DFT results

According to r²SCAN with HSE06 band edges, a W3Tl electrode on SiO2 (remark: a learned potential made the glass; doubtful) has a Schottky barrier to the valence band of 5.133 eV.